Simulation summary

revTPSS predicts that ZrTaNb2 (space group No. 225) has a volume of the unit cell of 300.4 Å³, a number of formula units Z of 4 and a volume per atom of 18.78 Å³. r2SCAN predicts that Ni5Si2 (space group P4/mmm) has a volume of the unit cell (Z = 1) of 77.77 Å³. PBEsol predicts that ordered Al0.8In0.2N (space group No. 166) has a volume of the unit cell (hexagonal axes) of 273.8 Å³ and a number of atoms in the cell of 30. vdW-DF2 predicts that Ge4As7N (space group No. 146) has a volume of the unit cell (hexagonal axes) of 866.5 Å³ and a number of formula units Z of 3. PBEsol gives Pt6GaSb (space group No. 225) a volume of the unit cell of 497.1 Å³ and a number of formula units Z of 4. r2SCAN predicts that DyCoH6 (space group No. 166) has a volume of the unit cell (hexagonal axes) of 174.7 Å³ and a number of formula units Z of 3. HSE06 gives BaLa2Hg4 (space group Immm) a volume of the unit cell of 436.8 Å³ and a number of atoms in the cell of 14. r2SCAN+U predicts that Rb4ScCr2F12 (space group No. 74) has a volume of the unit cell of 1221 Å³ and a number of atoms in the cell of 76.